Computed values

[r2SCAN+rVV10] Al2Si4O10(O2) [P-1]: energy offset between the first and second valence bands = 1.07 eV
[DFT (r2SCAN)] KCu2H3S2O10 [C2/m]: energy above hull (E_hull) = 0.0 meV per atom, E_coh per atom = 4.12 eV/atom, theoretical density = 3.44 g/cc
[DFT (r2SCAN)] orthorhombic CuAuSb2 [Amm2, #38]: perceptual lightness L* = 82, a* = -2, yellowness (b*) = 7, CIELAB chroma C* = 7
[DFT (r2SCAN)] LaAgOS [P4bm]: electric field gradient V_zz at Ag = 9.59 ×10²¹ V/m², (V_xx − V_yy)/V_zz at the Ag site = 0.68, electric field gradient V_zz at O = 0.59 ×10²¹ V/m², (V_xx − V_yy)/V_zz at the O site = 0.17, magnitude of e²qQ/h at the O site = 0.368 MHz, frequency of the uppermost O NQR line = 0.110 MHz
[MACE-MPA-0 (machine-learned potential)] tetragonal Rh2Pt2Ni3Al7 [P4/mmm, #123] (remark: without LO-TO splitting): highest-frequency Γ mode without LO–TO splitting = 355 cm-1
[hybrid DFT (HSE06)] triclinic C20H31N8O11V3Zn2 [P1, #1]: calculated direct gap E_g^dir = 3.50 eV, calculated SOC-corrected band gap = 3.46 eV
[DFT (r2SCAN)] PdSn [P63/mmc]: Drude plasma frequency = 7.37 eV, root-mean-square Fermi velocity = 9.73 ×10⁵ m/s, product of resistivity and mean free path = 9.45 ×10⁻¹⁶ Ω m², minimum unscreened plasma frequency = 6.02 eV, max. plasma freq. = 7.95 eV, product of bulk resistivity and mean free path (ρ_0λ) along the optimal axis = 8.17 ×10⁻¹⁶ Ω m²
[DFT (r2SCAN)] orthorhombic TiPdSb [Pnma, #62]: electric field gradient V_zz at Ti = -2.12 ×10²¹ V/m², (V_xx − V_yy)/V_zz at the Ti site = 0.52, magnitude of e²qQ/h at the Ti site = 12.7 MHz, frequency of the uppermost Ti NQR line = 2.64 MHz, electric field gradient V_zz at Pd = -0.93 ×10²¹ V/m², (V_xx − V_yy)/V_zz at the Pd site = 0.95
[PET-OMat-S (machine-learned potential)] tetragonal ordered In0.5Al0.5Zr3 [P4/mmm, #123]: lowest zone-center optical phonon frequency (negative if imaginary) = 107.3 cm-1
[DFT (r2SCAN)] cubic SrPtGa [P213, #198]: G = 13.0 GPa, Young's modulus = 36.6 GPa, Poisson ratio = 0.41, theoretical density = 7.77 g/cc, bulk modulus = 64.2 GPa, A_U = 0.52
[DFT (PBEsol)] Co2FeSi [Fm-3m], +1.8% shear strain between [001] and [110]: average distance from each atom to its closest neighbor = 2.379 angstrom, shortest Co nearest-neighbour distance = 2.378 angstrom, maximum first-shell Co–neighbour separation r_max = 2.424 angstrom
[r2SCAN+rVV10 with HSE06 band edges] monolayer WSe2 on Sb(01-12) (remark: this method failed a lab check: a barrier's change between two contacts, against spectra): electron barrier height = 0.724 eV, hole barrier height = 1.025 eV